We ran r2SCAN meta-GGA on the 193Ir Mössbauer spectrum of Sr2Ir4GaSi3 in P-4m2 and found that its mean isomer shift against Ir metal is 0.64 mm/s.
When the 193Ir Mössbauer spectrum of Ti3Ir5 in Cmmm, no. 65 is calculated with r2SCAN meta-GGA, the mean isomer shift against Ir metal is 0.81 mm/s.
We ran r2SCAN meta-GGA on the 193Ir Mössbauer spectrum of VWIr3 in P-1, no. 2 and found that its mean isomer shift against Ir metal is 0.83 mm/s.
When the 193Ir Mössbauer spectrum of Zr4Ir3Pt in Pm, no. 6 is calculated with r2SCAN meta-GGA, the mean isomer shift against Ir metal is 1.87 mm/s.
We ran r2SCAN meta-GGA on the 193Ir Mössbauer spectrum of Sr2Ir4AlGe3 in P-4m2 and found that its mean isomer shift against Ir metal is 0.32 mm/s.
When the 193Ir Mössbauer spectrum of Ir3Zn2Ga in Cmmm, no. 65 is calculated with r2SCAN meta-GGA, the mean isomer shift against Ir metal is -1.21 mm/s.